Simulation summary

SnBi₂Se₂Te₂ (space group R3m) by DFT (LDA) (remark: doubtful: it includes the strain energy of another functional's geometry) => formation energy -0.23 eV/atom
intermetallic LaPtGa₂Al (112) (space group Imm2), outermost layer Pt, subsurface LaGaAl by DFT (r2SCAN) => work function φ 3.90 eV
La₂CoGeN (space group P2₁/m) by DFT (r2SCAN) => net magnetic moment μ 0.29 μB/atom
intermetallic Y₃Fe₂Mg (space group P4/mmm) by DFT (PBEsol) => mean atomic volume 21.4 Å³/atom
cubic YMg(110)/delafossite PtCoO₂(01-12) junction by r²SCAN+rVV10 => separation work 3.65 J/m2, minimum distance across the interface d_min 1.94 angstrom, junction contact potential -1.27 eV
Mg₂GeI₆ (space group P-31m) by r²SCAN + spin-orbit coupling => spin splitting ΔEVB 0.00 meV, VB spin-splitting coefficient α 0.00 eV Å, spin splitting of the conduction band 0.00 meV, conduction-band spin-splitting constant α 0.00 eV Å
intermetallic Sr₂RhPdIn₄ (space group Amm2) by DFT (r2SCAN) => K0 54 GPa
tetragonal MoO₂(101)/cubic Li₂S(110) junction, fit 2 by r²SCAN+rVV10 => minimum distance across the interface d_min 1.84 angstrom, dipole potential step across the interface -0.334 eV